r2SCAN+rVV10 predicts that Sb(0001)/HfO₂(1̄11) (baddeleyite structure) (remark: this method failed a lab check: a work of adhesion's change between two substrates) has a reversible work per unit area to separate the interface into two free surfaces of 0.440 J m-2, an adhesion energy Wad (capped at twice the metal's surface energy) of 0.438 J m-2 and a Young contact angle θY of 62.8 deg.

r2SCAN+U predicts that In₃VO₇ (space group P2₁/c) has a bulk modulus of 118 GPa.

r2SCAN gives Nd₂W₂O₇(TeO₃)₂ (space group P1̄) a single-crystal elastic constant C24 of -6.6 GPa, a single-crystal elastic constant C25 of 3.0 GPa, a single-crystal elastic constant C26 of -1.0 GPa, a single-crystal elastic constant C34 of 6.6 GPa, a single-crystal elastic constant C35 of -1.2 GPa and a single-crystal elastic constant C36 of -1.9 GPa.

r2SCAN+U gives BaMnFeF7 (space group P21/c) a single-crystal elastic constant C11 of 77.4 GPa, a single-crystal elastic constant C12 of 43.1 GPa, a single-crystal elastic constant C13 of 44.2 GPa, a single-crystal elastic constant C22 of 122 GPa, a single-crystal elastic constant C23 of 43.5 GPa and a single-crystal elastic constant C33 of 79.0 GPa.

r2SCAN gives InGeF₅ (space group Immm) a theoretical band gap Eg of 3.08 eV.

r2SCAN predicts that the (100) Ba₃Ga₃N₅ surface (space group C2/c) has a specific surface energy of 0.62 J m-2.

r2SCAN gives VFeNiIr (space group Pmmm) a local magnetic moment on V of -1.32 Bohr magnetons, a local magnetic moment on Fe of 2.81 Bohr magnetons, a local magnetic moment on Ni of 0.28 Bohr magnetons and a local magnetic moment on Ir of 0.29 Bohr magnetons.

r2SCAN+rVV10 predicts that amorphous Hf oxynitride with 49% N (remark: a learned potential made the glass; this method failed its lab check; its conductivities tend to be low) has a κAF(600 K) of 0.986 W/m-K.

HSE06 gives TaNb₃(PO₄)₆ (space group R3) a high-frequency relative permittivity of 3.72, a refractive index (RI) of 1.93, a refractive index anisotropy (Δn) of 0.270, an electronic zero-frequency reflectivity R(0) of 0.101 and an electronic part of the polarisability (αel) of 55.6 Å³ per formula unit.

r2SCAN predicts that Ta₄NiIr₇ (space group C2/m) (-1% biaxial strain parallel to (001)) has an electronic density of states near the Fermi level (within about 0.4 eV) of 0.534 states/eV per atom, a strain energy per atom of 4.834 meV per atom and a mean in-plane normal stress in the tension-positive convention of -5.397 GPa.

r2SCAN+U gives ScCrNbO₆ (space group P3̄1c) a saturation magnetisation μ_0M_s of 0.23 T.

r2SCAN gives NaScS₂ (space group R3̄m) an energy above the convex hull of 0.0 meV per atom, an E_coh per atom of 4.77 eV per atom and a density of 2.73 g/cm^3.

r2SCAN predicts that Zr₆ZnIn (space group Pm3̄) has a bare conduction-electron plasma energy Ep of 2.93 eV, a position of the lowest plasmon resonance of 15.82 eV, a localized surface plasmon resonance quality factor −ε1/ε2 at 633 nm of 0.41, a fraction of incident sunlight absorbed by an opaque specimen of 32 %, a VLT (10 nm film) of 21 % and a mean imaginary part of the interband dielectric function from 800 to 2500 nm of 67.

r2SCAN gives Eu3Au2 (space group R-3) a europium 5d density of states at the Fermi energy per eV per europium atom of 0.68, a europium 4f density of states at the Fermi energy per eV per europium atom of 0.28 and a gold 5d density of states at the Fermi energy per eV per gold atom of 0.041.

r2SCAN+rVV10 gives Ca3S2Cl2 (space group C2/m) an energy above the convex hull of 64 meV per atom, an E_coh per atom of 4.76 eV per atom and a density of 2.31 g/cm^3.

r2SCAN+U predicts that Sc₃MoO₆ (space group R3̄) (evaluated at temperature T = 300 K) has a median mean free path of heat-carrying phonons of 64 nm, a median group velocity vg of the heat carriers of 3.8 km/s and a median lifetime of heat-carrying phonons of 15 ps.

r2SCAN+U predicts that K2Co3V2O8(OH)2 (space group C2/m) has an energy above the convex hull of 0.0 meV per atom and a density of 3.76 g/cm^3.

r2SCAN gives Mn₃RuIr₁₂ (space group P4/mmm) a NN Ir–Ir separation of 2.69 Å, a distance between the nearest manganese and iridium atoms of 2.69 Å and a distance between the nearest ruthenium and iridium atoms of 2.69 Å.

PBEsol predicts that Sb incorporated on the Te sublattice (site 1 of 3) in Mg₂Cd₂SeTe₃ (space group R3m) (1 in every 12 substituted) (remark: doubtful: the moment doesn't fit the electron count, so bands are partly filled on this k-mesh) has a M_tot per cell of 0.556 Bohr magnetons and a maximum spin magnetic moment on a single atom of 0.114 Bohr magnetons.

r2SCAN+rVV10 gives Pd₂Se₃ (space group Cmcm) an effective mass of electrons of 0.56 m₀.

r2SCAN+rVV10 gives Cs₂KGaI₄ (space group P2/m) a hole effective mass at 6° from the a axis of 1.7 m₀, a mh* along b of 2.6 m₀ and a hole effective mass at 6° from the normal to the ab plane of 4.9 m₀.

vdW-DF3-opt1 predicts that an isolated sheet of HfPt₂S₆ (space group R3̄) (2-layer-thick film) has a cleaving energy of 0.31 J m-2.

r2SCAN+U gives MgFeGeO₄ (space group Imma) (evaluated at temperature T = 300 K) a single-grain lattice thermal conductivity κl (a axis, 100 nm grain) of 10 W/m-K, an intragrain lattice thermal conductivity along b for a grain size of 100 nm of 12 W/m-K and a lattice thermal conductivity along the c axis within a single 100 nm grain of 9.9 W/m-K.

r2SCAN+rVV10 predicts that Tl₃TeS₃ (space group C2/m) has a ΔEf of -0.25 eV per atom.